Simulation summary

## trigonal ThAg₂P₂ (P3̄m1)
DFT-r2SCAN results
rms displacement along one axis at 0 K (Th): 0.029 Å
rms displacement along one axis at 0 K (Ag): 0.045 Å
rms displacement along one axis at 0 K (P): 0.048 Å

## orthorhombic LiPbCrO₄ (Imma)
r2SCAN+U shifted to the HSE06 gap results
calculated onset above band gap: 0.36 eV
onset of direct absorption at 10 per μm: 3.49 eV
direct absorption at 589 nm: 0.00 per μm
efficiency of an ideal solar cell 0.5 μm thick by direct absorption: 8.9 %

## Al₅C₃N (0001) [P6₃/mmc]/Ca₂AsI (0001) [R3̄m] junction
r2SCAN+rVV10 results
work of separation: 0.187 J/m²
shortest distance across: 3.25 Å
interface dipole: 0.190 eV

## C8H9Cl2NO4 (P-1)
r2SCAN+rVV10 results
shear modulus: 7.9 GPa
Young's modulus: 20.1 GPa
Poisson ratio: 0.27
density: 1.73 g/cm³
hydrostatic bulk modulus: 12.6 GPa
universal anisotropy index: 2.9

## rhombohedral BiGaSe₃ (R3m)
PET-OMAD-S+D3(BJ) (machine-learned potential) results
volume: 22.9 Å³ per atom

## monoclinic Cs₃BP₂ (C2/c), absolute temperature 300 K
r2SCAN+rVV10 results
lattice thermal conductivity: 0.52 W/(m K)
isotopically pure lattice thermal conductivity: 0.53 W/(m K)
lattice thermal conductivity in 100 nm grains: 0.42 W/(m K)
lattice thermal diffusivity: 0.51 mm²/s
isochoric heat capacity: 1.03 MJ/(m³ K)

## trigonal Rb₂NaMnH₆ (P3̄m1)
BEEF-vdW results
lowest optical phonon at the zone centre (negative if imaginary): 59.42 cm⁻¹

## rhombohedral PdHfF₆ (R3̄)
DFT-r2SCAN results
largest atomic moment: 1.47 μB
magnetisation: 0.00 T
lead of parallel spins over the best other order: -6 meV per magnetic atom

## luzonite Cu₃AsS₄
r2SCAN+SOC results
remark: The undoped crystal's own electrons and holes change the coefficient by 10 μV/K or more up to 10²⁰ per cm³ at 300 K, up to 10²⁰ at 600 K and up to 10²¹ at 900 K, and the second set's often at heavier doping and lower temperature too. Those values hang on the overlap, and on giving electrons and holes the same relaxation time. r2SCAN can close a real gap. HSE06 gives these bands a gap of 0.72 eV
undoped Seebeck coefficient (a, 300 K): 1 μV/K
undoped Seebeck coefficient (a, 600 K): 12 μV/K
undoped Seebeck coefficient (a, 900 K): 17 μV/K
undoped Seebeck coefficient (c, 300 K): 59 μV/K
undoped Seebeck coefficient (c, 600 K): 96 μV/K
undoped Seebeck coefficient (c, 900 K): 126 μV/K

## Rb2CuI2Cl2 (Cmce)
r2SCAN+U+rVV10 results
field gradient Vzz (Rb): 1.31 ×10²¹ V/m²
field gradient's asymmetry (Rb): 0.01
quadrupole coupling size (Rb): 4.23 MHz
highest NQR line (Rb): 2.12 MHz
field gradient Vzz (Cu): -7.95 ×10²¹ V/m²
field gradient's asymmetry (Cu): 0.26

## monoclinic FePdBr₇ (Pc)
r2SCAN+U+rVV10 results
nearest neighbours (Fe–Br): 2.32 Å
nearest neighbours (Pd–Br): 2.40 Å

## YbSi₂ (101̄1) [P6/mmm]/AlAs (110) [F4̄3m] junction
r2SCAN+rVV10 results
remark: this method failed a lab check: work of separation
work of separation: 1.29 J/m²